Calculated properties

We ran DFT-r2SCAN on monoclinic ScSr2SbO6 and found that its vibrational entropy (50 K) is 14 J/(mol K), its vibrational entropy (100 K) is 55 J/(mol K), its vibrational entropy (200 K) is 143 J/(mol K), its vibrational entropy (298 K) is 215 J/(mol K), its vibrational entropy (600 K) is 368 J/(mol K) and its vibrational entropy (1000 K) is 491 J/(mol K).